DFT results

RhIrGaAl (P4mm, #99) / DFT-r2SCAN / Fermi-level density of states 0.31 per eV per atom
ZnBeSe2 (Pna21, #33), p-type transport / r2SCAN + spin-orbit coupling / thermopower at 600 K for a doping level of 1e+18 cm⁻³ 584 uV/K / thermopower at 600 K for a doping level of 1e+19 cm⁻³ 388 uV/K / thermopower at 600 K for a doping level of 1e+20 cm⁻³ 208 uV/K / thermopower at 600 K for a doping level of 1e+21 cm⁻³ 76 uV/K
CuAl3 (Pnma, #62) / DFT-r2SCAN / ρλ along the worst axis 16.9 ×10⁻¹⁶ Ω m²
double perovskite Ca2AlNbO6, negative charge carriers (e⁻) / HSE06 + spin-orbit coupling / maximum PF/τ at 300 K 15 ×10¹⁰ W/(m K² s) / maximum PF/τ at 600 K 35 ×10¹⁰ W/(m K² s) / maximum PF/τ at 900 K 42 ×10¹⁰ W/(m K² s)
Pd5Ni4 (Immm, #71), uniaxial strain ∥ [100]: +2% / DFT-PBEsol / DOS within ~0.2 eV of E_F 1.596 states/eV per atom / spin polarization around the Fermi energy -73.96 % / maximum atom-resolved spin moment 0.802 μ_B / energy difference ΔE with respect to the unstrained lattice 2.619 meV/atom / uniaxial stress (tension positive) 3.148 GPa
Y2Ag4Zn3 (Fmmm, #69) / DFT-r2SCAN / ω_p 4.85 eV / Fermi-surface rms average of v_F 5.89 ×10⁵ m/s / bulk resistivity × electron mean free path 13.3 ×10⁻¹⁶ Ω m² / minimum plasma energy ħω_p 4.56 eV / largest principal plasma frequency 5.24 eV / electrical resistivity times electron mean free path (ρ·λ) for transport along the best axis 11.6 ×10⁻¹⁶ Ω m²
LBO (lithium triborate) (Pna21, #33) / DFT-r2SCAN / refractive index n_a (E ∥ a) 1.576 / refractive index for polarisation parallel to the b-axis 1.620 / refractive index n_c (E ∥ c) 1.607 [lab value: refractive index = 1.6 (single crystal), refractive index = 1.6053 (single crystal, at 1079 nm, biaxial crystal)]
Si1−xGex (x = 0.90625)/Ge1−xSnx (x = 0.125) interface on a (001) Ge substrate / HSE06 + spin-orbit coupling / CBO (second layer − the first layer) -0.0810 eV / VBO (first layer − the second layer) -0.312 eV / theoretical bandgap of the first layer 0.776 eV
NaZnHP2O7 (P-1, #2) / r2SCAN + spin-orbit coupling / bandgap (r2SCAN, SOC included) 5.50 eV
Cu3SbS4 (P-43m, #215), uniaxial strain ∥ [111]: +2.4% / DFT-r2SCAN / softest optical mode frequency at q = 0 (negative if unstable) 75.39 cm^-1
ScAgAs2 (P4/nmm) / DFT-r2SCAN / absorption cross section per unit volume of a small sphere in water from 400 to 700 nm 15 μm²/μm³ / absorption cross section per unit volume of a small sphere in water from 700 to 1350 nm 5.4 μm²/μm³
diamond-cubic Ge (Fd-3m), B on Ge's site next to interstitial H / DFT-r2SCAN (remark: at or just beyond a band edge in HSE06) / (0/2-) defect level above the top of the valence band 0.58 eV
Sc2Rh5GaB2 (P4/mbm, #127), p-type transport / r2SCAN + spin-orbit coupling (remark: The undoped crystal's own electrons and holes change the coefficient by 10 μV/K or more up to 10²¹ per cm³ at 300 K, up to 10²¹ at 600 K and up to 10²¹ at 900 K, and the second set's often at heavier doping and lower temperature too. Those values hang on the overlap, and on giving electrons and holes the same relaxation time. r2SCAN can close a real gap. HSE06 gives these bands no gap) / thermopower at 900 K for a doping level of 1e+18 cm⁻³ 37 uV/K / thermopower at 900 K for a doping level of 1e+19 cm⁻³ 37 uV/K / thermopower at 900 K for a doping level of 1e+20 cm⁻³ 37 uV/K / thermopower at 900 K for a doping level of 1e+21 cm⁻³ 35 uV/K
Sc3GaS6 (Cmc21, #36) / DFT-r2SCAN / stiffness matrix element C44 26.4 GPa / stiffness matrix element C55 31.7 GPa / stiffness matrix element C66 22.3 GPa
In2Al2P3Sb (R3m, #160), (11-20)-plane biaxial strain: +2% / DFT-PBEsol (remark: doubtful: the gap is so narrow that the bands may be crossed or inverted) / theoretical E_gap 0.07 eV
LaGeS3 (Pna21, #33) / DFT-r2SCAN / Fermi-level density of states 0.054 per eV per atom